compound	symmetry	system	theory	remark	result
La2AgAl	Pmm2, orthorhombic	-	r2SCAN	-	width of the hyperbolic region 0.00 eV; mean interband ε″ (800–2500 nm) 44
Ag2BiF6	C2/m, monoclinic	-	r2SCAN	-	magnetic polarization J 0.078 T
TiMoRe	Cmcm, orthorhombic	-	r2SCAN	-	mean interband ε″ (800–2500 nm) 30
CePuRh2P2	P-3m1	-	r2SCAN	-	total DOS at the Fermi energy calculated with SOC 0.30 per eV per atom
Cu2GaAlO4	P-3m1, trigonal	Ga_Cu center	r²SCAN with HSE06 band edges	further charges may be stable	PL FWHM (300 K, electron capture, initial charge +1) 0.41 eV
C6H12O12·2H2O	P-1, triclinic	-	r²SCAN + spin-orbit coupling	-	spin splitting of the valence band 0.00 meV; VB spin-splitting coefficient α 0.00 eV Å; energy separation of the spin-split conduction bands 0.00 meV; linear spin-splitting coefficient of the conduction band 0.00 eV Å
Al2Hf5N3	R-3m	-	r²SCAN+rVV10	-	W_adh with MgO(001) (DFT, r²SCAN+rVV10) 0.83 J m⁻²; r2SCAN+rVV10 interface energy with MgO(001) 2.47 J m⁻²; r2SCAN+rVV10 wetting ratio with MgO(001) 0.20
VCr3B2	Fmm2	+0.8% uniaxial strain along [001]	HSE06	-	wavenumber of the lowest-lying optical phonon at the Brillouin zone centre (negative if imaginary) -150.5 cm^-1